monoclinic Sc₂O₂(SO₃) (P2₁/c, #14) was studied in DFT (r2SCAN), where its bulk modulus equals 98 GPa.

Within PET-OMat-S (machine-learned potential), tetragonal LuFeSi (P4/nmm, #129) is found to have a bulk modulus of 99 GPa.

Within PET-OMAD-S (machine-learned potential), Rh10SnPb (C2/m) is found to have a bulk modulus of 226 GPa.

rhombohedral Au₂CuSn (R3m, #160) was studied in DFT (r2SCAN), where its bulk modulus equals 101 GPa.

orthorhombic Y₇Ni₂S₂ (Imm2, #44) was studied in DFT (r2SCAN), where its bulk modulus equals 62 GPa.

hexagonal Zr₃Ni₂RhZn₃ (P6̄2m, #189) was studied in DFT (r2SCAN), where its bulk modulus equals 146 GPa.

Within DFT (r2SCAN), rhombohedral Gd₆IrO₁₂ (R3̄, #148) is found to have a bulk modulus of 149 GPa.

Within DFT (r2SCAN), hexagonal LaFe₃Si₂ (P6₃/mmc, #194) is found to have a bulk modulus of 114 GPa.

Within DFT (PBEsol), Ag3PdCu2Sn2 (Amm2) is found to have a bulk modulus of 120 GPa.

triclinic C₄H₈CuO₆ (P1̄, #2) was studied in r²SCAN+rVV10, where its bulk modulus equals 21 GPa.

HgGa2S2Se2 (P1) was studied in DFT (r2SCAN), where its bulk modulus equals 41 GPa.

Within DFT (r2SCAN), cubic Ag₂PdSn (F4̄3m, #216) is found to have a bulk modulus of 114 GPa.